First-principles data

| Crystal | Space group | Case | Method | Result |
|---|---|---|---|---|
| intermetallic Ba$_{3}$MgGa$_{4}$ | #59 | - | r2SCAN | heat of formation -0.4 eV per atom |
| intermetallic V$_{3}$W$_{3}$Cr | #2 | - | r2SCAN | electric field gradient V$_{zz}$ at Cr -0.45 ×10²¹ V/m²; chromium electric field gradient (EFG) asymmetry parameter 0.24; absolute value of eQV_zz/h at the chromium nucleus 1.63 MHz; highest NQR transition frequency for Cr 0.821 MHz |
| W$_{2}$MoS$_{4}$Se$_{2}$ | #187 | Cr dopant on a Mo site (Cr$_{Mo}$), 1 in 4 | r2SCAN+D3(BJ) | ΔE$_{sub}$ 1.0 eV |
| intermetallic CaTiCu$_{2}$ | #123 | - | r2SCAN | Drude plasma energy ħω_p along the c axis 2.347 eV; bulk resistivity × MFP, directional mean 14.03 10⁻¹⁶ Ω m²; ρλ perpendicular to the c-axis 11.07 10⁻¹⁶ Ω m²; (ρλ)_c 30.15 10⁻¹⁶ Ω m² |